First-principles data

Crystal  Symmetry  System  Method  Energy of formation [eV/atom]
C10H14Cd2Cl4CuN4O8  P-1  -  r2SCAN+rVV10  -0.65
Pt₅Ag  P4/mmm, #123  -  DFT-PBEsol  0.01
Rb₂HfTeS₂  Cmcm, #63  -  r2SCAN+rVV10  -1.60
ordered SrSi₀.₅Ge₀.₅O₃  P4/mmm, #123  superlattice period 1 + 1  DFT (LDA)  -2.89